| formula | space group | functional | result |
|---|---|---|---|
| CdCl2-type NiO2 | - | r2SCAN+rVV10 | unit cell volume (hexagonal axes) 87.39 Å³; number of formula units Z 3 |
| TiSiC2 | R3m, #160 | r2SCAN | unit cell volume (hexagonal axes) 280.6 Å³; number of atoms in the cell 24 |
| Ru3As10P2 | P-1, #2 | PBEsol | unit cell volume (Z = 1) 272.3 Å³; volume per atom 18.15 Å³ |
| Bi2MgTe4 | R-3m, #166 | LDA | unit cell volume (hexagonal axes, Z = 3) 653.9 Å³ |
| LuLaO3 | P3m1, #156 | r2SCAN | unit cell volume (Z = 1) 73.02 Å³; volume per atom 14.60 Å³ |
| PbVO2 | R-3m, #166 | LDA | unit cell volume (hexagonal axes) 167.1 Å³; number of formula units Z 3 |
| Sr2AgSn6 | Amm2 | r2SCAN | unit cell volume 530.1 Å³; number of atoms in the cell 18; volume per atom 29.45 Å³ |
| Na2Al2Si3O10·3H2O | Cc, #9 | r2SCAN | unit cell volume 1153 Å³; number of atoms in the cell 104 |
| ZnGeP2 | Pmm2, #25 | PBEsol | unit cell volume (Z = 1) 78.98 Å³ |
| ScLuN2 | C2/m, #12 | HSE06 | unit cell volume (Z = 6) 297.7 Å³; volume per atom 12.41 Å³ |
| ZnPbS2 | R3m, #160 | LDA | unit cell volume (hexagonal axes) 296.4 Å³; number of formula units Z 3 |
| Al2GaSb3 | I-4m2, #119 | PET-OMat-S (machine-learned potential) | unit cell volume (Z = 2) 362.0 Å³ |